Computed values

formula  symmetry  system  theory  remark  result
Cu2SiS3  Imm2, No. 44  keeping the Cu2GeS3 lattice  r2SCAN meta-GGA  -  wavenumber of the lowest-lying optical phonon at the Brillouin zone centre (negative if imaginary) 74.05 cm-1
AgSbF6  R-3, No. 148  at a pressure of 12 GPa  PBEsol+D3(BJ)  -  wavenumber of the lowest-lying optical phonon at the Brillouin zone centre (negative if imaginary) 51.90 cm-1
ScInCaSe3  Cmcm, No. 63  -  MACE-MPA-0 (machine-learned potential)  -  wavenumber of the lowest-lying optical phonon at the Brillouin zone centre (negative if imaginary) 27.87 cm-1
B8 AlAs  -  -1.2% (0001) biaxial strain  PET-MAD-S 1.6 (machine-learned potential)  -  wavenumber of the lowest-lying optical phonon at the Brillouin zone centre (negative if imaginary) 157.0 cm-1
GaAlNP  P3m1  -  r2SCAN meta-GGA  -  wavenumber of the lowest-lying optical phonon at the Brillouin zone centre (negative if imaginary) 73.69 cm-1
gray As  R-3m, No. 166  -1.2% (0001) biaxial strain  PBEsol+D3(BJ)  doubtful: it relaxed to a cell whose proportions differ from the given one's by over 8%  wavenumber of the lowest-lying optical phonon at the Brillouin zone centre (negative if imaginary) 168.2 cm-1
PtGe  P2_13, No. 198  -  r2SCAN meta-GGA  -  wavenumber of the lowest-lying optical phonon at the Brillouin zone centre (negative if imaginary) 34.92 cm-1
La2RhSe  R-3m, No. 166  -  DFT (PBEsol)  -  wavenumber of the lowest-lying optical phonon at the Brillouin zone centre (negative if imaginary) 76.46 cm-1; basal-plane resistivity due to electron-phonon scattering at 300 K 33.03 μΩ cm; ρ_c (phonon-limited, 300 K) 25.79 μΩ cm; λ_ep 0.351; electronic mean free path at T = 300 K 6.524 nm
Ba2Ca2SbBiSe  I4mm, No. 107  -  PET-MAD-S 1.6 (machine-learned potential)  -  wavenumber of the lowest-lying optical phonon at the Brillouin zone centre (negative if imaginary) 37.70 cm-1
RuNi2Zn3  P4/mmm, No. 123  -  MACE-MPA-0 (machine-learned potential)  -  wavenumber of the lowest-lying optical phonon at the Brillouin zone centre (negative if imaginary) 106.2 cm-1
HfRhPdSn  F-43m, No. 216  -  r2SCAN meta-GGA  -  wavenumber of the lowest-lying optical phonon at the Brillouin zone centre (negative if imaginary) 63.09 cm-1
BaPt  R-3m, No. 166  -  r2SCAN meta-GGA  doubtful  wavenumber of the lowest-lying optical phonon at the Brillouin zone centre (negative if imaginary) 56.08 cm-1; basal-plane resistivity due to electron-phonon scattering at 300 K 53.73 μΩ cm; ρ_c (phonon-limited, 300 K) 34.09 μΩ cm; λ_ep 1.060; electronic mean free path at T = 300 K 16.55 nm
Mo2IrSi3  P4/mmm, No. 123  +3% (110) biaxial strain  BEEF-vdW  -  wavenumber of the lowest-lying optical phonon at the Brillouin zone centre (negative if imaginary) 32.03 cm-1
K2BeO2  I4/mmm, No. 139  -  DFT (PBEsol)  -  wavenumber of the lowest-lying optical phonon at the Brillouin zone centre (negative if imaginary) 83.85 cm-1; average electronic part of the relative permittivity 2.618; lattice thermal conductivity at 300 K, averaged over x, y and z 3.384 W/m-K; κ_lat ⊥ c at 300 K 3.725 W/m-K; lattice contribution to the c-axis thermal conductivity at 300 K 2.702 W/m-K; directionally averaged lattice thermal conductivity at 300 K without isotope scattering 3.401 W/m-K
Mg2Al2S3Te2  P-3m1, No. 164  -0.8% (0001) biaxial strain  r2SCAN+D3(BJ)  -  wavenumber of the lowest-lying optical phonon at the Brillouin zone centre (negative if imaginary) 32.11 cm-1
Ba2GaTaO6  Fm-3m, No. 225  keeping the Ba2InTaO6 lattice  r2SCAN+D3(BJ)-ATM  -  wavenumber of the lowest-lying optical phonon at the Brillouin zone centre (negative if imaginary) 76.53 cm-1; average electronic part of the relative permittivity 4.559; direction-averaged n(0) 2.135; linear birefringence (e-ray index minus o-ray index) 0.000